[r2SCAN] CsRhNp2S4 [Cmcm, No. 63]: total DOS at the Fermi energy calculated with SOC = 0.40 per eV per atom
[r2SCAN] La2Ni4GaSb3 [P-4m2, No. 115]: total DOS at the Fermi energy calculated with SOC = 0.47 per eV per atom
[r2SCAN] Ti2Ir2Au [P4/mbm, No. 127]: total DOS at the Fermi energy calculated with SOC = 0.48 per eV per atom
[r2SCAN] Mg3Ni8Sn [R3m, No. 160]: total DOS at the Fermi energy calculated with SOC = 0.91 per eV per atom
[r2SCAN] Pt3Cu [R-3m, No. 166]: total DOS at the Fermi energy calculated with SOC = 1.08 per eV per atom, binding energy per atom relative to free atoms (SOC included) = 4.92 eV/atom
[r²SCAN+rVV10] SnTeSe [Pnma, No. 62]: total DOS at the Fermi energy calculated with SOC = 0.14 per eV per atom
[r2SCAN] Hf2Co3Si4 [Cmce, No. 64]: total DOS at the Fermi energy calculated with SOC = 0.45 per eV per atom, binding energy per atom relative to free atoms (SOC included) = 5.64 eV/atom
[r2SCAN] ordered Hf0.375Zr0.625N [R-3m, No. 166]: total DOS at the Fermi energy calculated with SOC = 0.30 per eV per atom, binding energy per atom relative to free atoms (SOC included) = 7.19 eV/atom
[r2SCAN] Ni7Sn8 [P2/m]: total DOS at the Fermi energy calculated with SOC = 0.35 per eV per atom
[r2SCAN] Ti2Ta2C3 [C2/m]: total DOS at the Fermi energy calculated with SOC = 0.27 per eV per atom, binding energy per atom relative to free atoms (SOC included) = 7.59 eV/atom
[r2SCAN] Ca2Au3ZnGe4 [P-4m2, No. 115]: total DOS at the Fermi energy calculated with SOC = 0.30 per eV per atom
[r2SCAN] Ta6Ru5Rh [C2/m]: total DOS at the Fermi energy calculated with SOC = 0.50 per eV per atom, binding energy per atom relative to free atoms (SOC included) = 7.17 eV/atom
[r2SCAN] Hf3Ti2Ga3 [P63/mcm]: total DOS at the Fermi energy calculated with SOC = 0.56 per eV per atom
[r2SCAN] Pd2ZrSn [P6_3/mmc, No. 194]: total DOS at the Fermi energy calculated with SOC = 0.67 per eV per atom
[r2SCAN] V5Ru2Ir [I4/mmm, No. 139]: total DOS at the Fermi energy calculated with SOC = 0.91 per eV per atom, binding energy per atom relative to free atoms (SOC included) = 5.62 eV/atom
[r2SCAN] NbPd7Pt4 [P-1, No. 2]: total DOS at the Fermi energy calculated with SOC = 0.86 per eV per atom
[r2SCAN] TiTaSi2Sb2 [P4mm, No. 99]: total DOS at the Fermi energy calculated with SOC = 0.29 per eV per atom
[r2SCAN] FrPtTl [C2/m, No. 12]: total DOS at the Fermi energy calculated with SOC = 0.50 per eV per atom
[r2SCAN] Lu5Sn3 [P6_3/mcm, No. 193]: total DOS at the Fermi energy calculated with SOC = 0.50 per eV per atom
[r2SCAN] Ca3AuN [Pnma, No. 62]: total DOS at the Fermi energy calculated with SOC = 0.39 per eV per atom
[r2SCAN] Hf2Ni2Pd [P4/mbm, No. 127]: total DOS at the Fermi energy calculated with SOC = 0.60 per eV per atom
[r2SCAN] V4SnC2As [P-6m2]: total DOS at the Fermi energy calculated with SOC = 0.53 per eV per atom
[r2SCAN] Ta4GeC2S [P-6m2, No. 187]: total DOS at the Fermi energy calculated with SOC = 0.39 per eV per atom
[r2SCAN] Hf3TiC2Se2 [P3m1, No. 156]: total DOS at the Fermi energy calculated with SOC = 0.19 per eV per atom
[r2SCAN] Hf3C2N [P-3m1, No. 164]: total DOS at the Fermi energy calculated with SOC = 0.15 per eV per atom, binding energy per atom relative to free atoms (SOC included) = 7.77 eV/atom
[r²SCAN+rVV10] LaTe2 [Pma2]: total DOS at the Fermi energy calculated with SOC = 0.10 per eV per atom
[r2SCAN] Mo2Rh2Pt [C2/c, No. 15]: total DOS at the Fermi energy calculated with SOC = 0.80 per eV per atom
[r2SCAN] FePtAl2 [Fm-3m]: total DOS at the Fermi energy calculated with SOC = 0.31 per eV per atom, binding energy per atom relative to free atoms (SOC included) = 4.91 eV/atom
[r2SCAN] Hf2TaInC2 [P6_3/mmc, No. 194]: total DOS at the Fermi energy calculated with SOC = 0.22 per eV per atom
[r2SCAN] Y3RhIrPtZn3 [P-6, No. 174]: total DOS at the Fermi energy calculated with SOC = 0.56 per eV per atom, binding energy per atom relative to free atoms (SOC included) = 4.54 eV/atom
[r²SCAN+rVV10] Y6AuTe5 [C2/m]: total DOS at the Fermi energy calculated with SOC = 0.28 per eV per atom
[r2SCAN] V3PtB4 [Pmmm, No. 47]: total DOS at the Fermi energy calculated with SOC = 0.63 per eV per atom, binding energy per atom relative to free atoms (SOC included) = 6.21 eV/atom